DFT results

Q: What does PET-OMat-S (machine-learned potential) give for N5 Nb3 Zr2 in No. 166?
A: The volume of the unit cell (hexagonal axes, Z = 3) is 343.5 Å³.

Task: estimate the DFT (LDA) result for monoclinic HfO2 in P21/c.
Answer: unit-cell volume 133.2 Å³, number of formula units Z 4 and volume per atom 11.10 Å³

Q: What does MACE-MPA-0 (machine-learned potential) give for Pb4Zn2Se4TeS in Amm2?
A: The unit-cell volume is 701.0 Å³, the number of formula units Z is 2 and the volume per atom is 29.21 Å³.

Q: What does r²SCAN+rVV10 give for As1 Se2 Tl1 Y2 in No. 166?
A: The conventional cell volume (hexagonal axes) is 495.2 Å³ and the number of formula units Z is 3.